Computed values

r2SCAN+rVV10 gives monolayer MoS2 on As(0001) a work of adhesion W_adh for rigid separation of 0.276 J/m^2, an interlayer distance of 3.37 Å, a contact work function of 4.26 eV and a change in E_vac after adding the 2D layer of 0.222 eV. r²SCAN gives monoclinic BaB2S4 in Cc a highest polar longitudinal optical phonon frequency of 916 cm^-1. GGA-PBEsol gives SrIn2As2 in R-3m (on the lattice of SrAl2As2) (remark: doubtful: the gap is so narrow that the bands may be inverted) an average electron effective mass of 0.05 m_0. r²SCAN predicts that Ac6UO12 in R-3 has a ΔE_hull of 0.0 meV per atom, a cohesive energy per atom of 6.87 eV atom⁻¹, a density ρ of 8.55 g/cm³ and a ΔE_f with SOC of -3.681 eV atom⁻¹. r2SCAN+rVV10 gives orthorhombic BiHgCaK2As in Pmc21 a net magnetic moment μ of 0.00 μB/atom. r²SCAN gives LiTbO2 in Pnma (at 300 K) an a-axis phonon thermal conductivity κ_ph of 6.0 W m⁻¹ K⁻¹, a lattice thermal conductivity along the b axis of 6.5 W m⁻¹ K⁻¹ and a lattice thermal conductivity along the c axis of 4.5 W m⁻¹ K⁻¹. r2SCAN+rVV10 with HSE06 band edges gives rhombohedral TlSbTe2 (0001) covered by ε-GaSe (0001) a VBO (GaSe relative to TlSbTe2) of -1.62 eV. HSE predicts that monoclinic TaSrH7 in P21/m has a theoretical electronic band gap of 2.60 eV.